DFT results

Crystal; Space group; System; Method; Remark; Result
CsGeTeS2; P1; -; r²SCAN+SOC; -; electron effective mass 0.65 electron masses
BaFeZnAs2; P4/nmm; -; revTPSS; -; formation energy -0.63 eV per atom
LaMnCrO6; P-31c; -; r²SCAN+U; -; "field gradient Vzz (O) -3.77 ×10²¹ V/m²; field gradient's asymmetry (O) 0.35; quadrupole coupling size (O) 2.34 MHz; highest NQR line (O) 0.685 MHz"
BeTlBr3; C2/m; (001) surface, 10.8 Å film; DFT-HSE06; -; theoretical band gap 4.71 eV
(0001)-oriented trigonal Li2ZrF6 surface; -; top layer half a plane of Li, then 3 F, from the bulk band edges; DFT-HSE06; -; surface electron affinity 0.46 eV
InGa3O6; P-1; Sn incorporated on the In sublattice; r²SCAN with HSE06 band edges; further charges may be stable; "transition level above valence band (+1/0) 3.73 eV; transition level below conduction band (+1/0) 0.03 eV"
Pb3ZrTi2O9; Pmm2; -; DFT-HSE06; -; theoretical band gap 3.40 eV
HfCrZn4; F-43m; -; DFT-r2SCAN; metallic, and in good metals electrons carry most of the heat; "bulk over shear modulus 1.91; longitudinal sound speed 4.61 km/s; transverse sound speed 2.56 km/s; mean sound speed 2.85 km/s; Debye temperature 345 K; minimum lattice thermal conductivity 0.89 W/(m K)"
(2 0 1)-oriented TaNb2HO3 surface; P4/mmm; -; DFT-r2SCAN; -; work function 3.86 eV
MgNi7As2; I4/mmm; -; DFT-r2SCAN; -; "permittivity at 633 nm (ε1) -7.6; permittivity at 633 nm (ε2) 20"
(11-20)-oriented BaCaZn2Sn2 surface; P-3m1; t_film = 9.3 Å; DFT-PBEsol; -; "mean distance to the nearest neighbour 2.864 Å; distance between the film's outermost nuclei 7.332 Å; shortest distance between two atoms 2.653 Å"
K2SrFeO4; I-4; -; r²SCAN+U; -; formation energy -1.92 eV per atom
SrNiCuGa; R3m; -; DFT-r2SCAN; -; "mean Bader charge (Sr) 1.34 e; mean Bader charge (Ni) -0.65 e; mean Bader charge (Cu) -0.49 e; mean Bader charge (Ga) -0.21 e"
CaAlTaO5; C2/c; -; GW (G0W0 from r²SCAN); -; theoretical band gap 6.38 eV
BiO2; C2/c; -; DFT-r2SCAN; -; "energy above hull 0.0 meV/atom; cohesive energy 3.75 eV/atom; density 9.34 g/cm³; formation energy with spin-orbit coupling -0.942 eV/atom"
KCdCl3; Pnma; T = 300 K; r²SCAN+rVV10; -; "median speed (heat carriers along the worst direction) 1.3 km/s; median lifetime (heat carriers along the worst direction) 7.3 ps"
SrMo3(BO3)4; P1; -; r²SCAN+U; -; Curie Weiss temperature -29 K
Sr4BiO(PO4)3; P2_1/m; -; DFT-r2SCAN; -; "energy above hull 7 meV/atom; cohesive energy 5.60 eV/atom; density 4.79 g/cm³; formation energy with spin-orbit coupling -2.889 eV/atom"
Cu2CdSiSe4; Pmn2_1; Cd vacancy, Δμ at the growth limit of lowest defect ΔH_f; r²SCAN with HSE06 band edges; further charges may be stable; "formation energy with Fermi level at valence band top (charge -1) 2.02 eV; formation energy with Fermi level at valence band top (charge -2) 2.32 eV"
K2BiInBr6; R3; -; r²SCAN+rVV10 shifted to the HSE06 gap; -; "theoretical onset above band gap 0.02 eV; onset of direct absorption at 10 per μm 2.70 eV; direct absorption at 589 nm 0.00 per μm; efficiency of an ideal solar cell 0.5 μm thick by direct absorption 17.5 %"
PdF4(110) with a hexagonal C(0001) overlayer; -; -; r²SCAN+rVV10; -; "shortest distance across 2.52 Å; interface dipole -4.44 eV"
MnCo2Mg3; P4/mmm; -; HISS; doubtful: it relaxed to a cell whose proportions differ from the given one's by over 8%; volume 17.7 Å³ per atom
Sc3SnC; Pm-3m; -; DFT-r2SCAN; -; "zero point swelling 0.54 % of volume; volume at 300 K 18.69 Å³/atom; density at 300 K 4.72 g/cm³; static bulk modulus 107 GPa; bulk modulus at 0 K 105 GPa; bulk modulus at 300 K 104 GPa"
MgHgS2; Cm; Au incorporated on the Mg sublattice (site 2 of 2), 1/8 substitution; DFT-r2SCAN; -; "net spin moment of the cell 1 μB; largest spin moment on one atom 0.258 μB"